crystal; space group; functional; calculated bandgap [eV]
monoclinic Gd2Mo3O12; -; DFT-r2SCAN; 3.63
trigonal AlCaHSn; P3m1, trigonal; DFT-r2SCAN; 0.74